DFT results

La₅CuTi₂O₇S₅ (Pnma) | r2SCAN + spin-orbit coupling | r²SCAN energy gap with spin-orbit interaction 1.49 eV [experiment: band gap = 1.9 eV]
YAuSe2 (Ima2) | r2SCAN + spin-orbit coupling | r²SCAN energy gap with spin-orbit interaction 0.98 eV
GaSe₂ (P1) | r2SCAN + spin-orbit coupling | r²SCAN energy gap with spin-orbit interaction 1.05 eV
orthorhombic sodium metatantalate (Pnma) | r2SCAN + spin-orbit coupling | r²SCAN energy gap with spin-orbit interaction 3.12 eV [experiment: band gap = 4.1 eV (orthorhombic, direct)]
CsRbSe (Pnma) | r2SCAN + spin-orbit coupling | r²SCAN energy gap with spin-orbit interaction 2.56 eV
CaCdSbI (R-3m) | r2SCAN + spin-orbit coupling | r²SCAN energy gap with spin-orbit interaction 0.93 eV
C₁₀H₈N₂O (P1̄) | r2SCAN + spin-orbit coupling | r²SCAN energy gap with spin-orbit interaction 2.55 eV
Ra3Co2H12 (P-3m1) | r2SCAN + spin-orbit coupling | r²SCAN energy gap with spin-orbit interaction 2.39 eV
Ba₆Sb₂PN (P2₁/c) | r2SCAN + spin-orbit coupling | r²SCAN energy gap with spin-orbit interaction 0.91 eV
KNaLa2Br8 (P2/m) | r2SCAN + spin-orbit coupling | r²SCAN energy gap with spin-orbit interaction 3.88 eV
C₁₆H₁₆N₄O₆S₂ (P1̄) | r2SCAN + spin-orbit coupling | r²SCAN energy gap with spin-orbit interaction 3.07 eV
C₁₂H₁₆Cl₂O₂ (P2₁/c) | r2SCAN + spin-orbit coupling | r²SCAN energy gap with spin-orbit interaction 3.64 eV